First-principles data

CdZn2SeTe2 (space group P2, monoclinic), +2.4% uniaxial strain parallel to [010]; HSE06; lowest q = 0 optical phonon frequency ν_opt (minus sign if imaginary): 31.13 cm-1
silicon pyrophosphate (space group P6_3/m, hexagonal), (0001)-plane biaxial strain: -2%; PBEsol; lowest q = 0 optical phonon frequency ν_opt (minus sign if imaginary): 91.62 cm-1; relative permittivity ε_r (electronic contribution, averaged over directions): 2.682; zero-frequency electronic refractive index (directional average): 1.638; Δn (n_e − n_o): 0.010
Ge4Se2STe (space group Cmmm, orthorhombic); LDA; lowest q = 0 optical phonon frequency ν_opt (minus sign if imaginary): -103.6 cm-1
SnB2TiO6 (space group R-3, rhombohedral); MACE-MPA-0 (machine-learned potential); lowest q = 0 optical phonon frequency ν_opt (minus sign if imaginary): -59.79 cm-1
CaPtMnSi2 (space group I-4m2); PET-OMat-S (machine-learned potential); lowest q = 0 optical phonon frequency ν_opt (minus sign if imaginary): 154.5 cm-1
Rh3Pt2Ni (space group P3m1, trigonal); SevenNet-l3i5 (machine-learned potential) (remark: not the ground state); lowest q = 0 optical phonon frequency ν_opt (minus sign if imaginary): 41.68 cm-1
SrCdCr2O8 (space group I-4m2, tetragonal); PET-OMAD-S (machine-learned potential); lowest q = 0 optical phonon frequency ν_opt (minus sign if imaginary): -41.05 cm-1
Na6Al2As3P (space group Cm, monoclinic); PBEsol; lowest q = 0 optical phonon frequency ν_opt (minus sign if imaginary): 57.67 cm-1
3R-molybdenum disulphide, at a pressure of 1 GPa; LDA; lowest q = 0 optical phonon frequency ν_opt (minus sign if imaginary): 293.7 cm-1
Zr2Cu4ZnAl (space group P-3m1, trigonal); PET-OMat-S (machine-learned potential); lowest q = 0 optical phonon frequency ν_opt (minus sign if imaginary): 94.17 cm-1
oxygen difluoride (space group I4_1/amd, tetragonal); HSE06+D3; lowest q = 0 optical phonon frequency ν_opt (minus sign if imaginary): -31.50 cm-1
tetragonal hafnia, at a pressure of 7.5 GPa; PBEsol; lowest q = 0 optical phonon frequency ν_opt (minus sign if imaginary): 112.8 cm-1
CaGeTe2 (space group Pm); PBEsol; lowest q = 0 optical phonon frequency ν_opt (minus sign if imaginary): 43.52 cm-1
BeCu3O4 (space group P-43m, cubic); HSE06; lowest q = 0 optical phonon frequency ν_opt (minus sign if imaginary): -139.4 cm-1
PbWF6 (space group Fm-3m, cubic); LDA; lowest q = 0 optical phonon frequency ν_opt (minus sign if imaginary): -48.50 cm-1
Ba2CuZnGe2 (space group P-6m2, hexagonal); PBEsol; lowest q = 0 optical phonon frequency ν_opt (minus sign if imaginary): 61.97 cm-1; ab-plane electron-phonon resistivity at 300 K: 29.37 uOhm cm; electron-phonon coupling constant λ: 0.313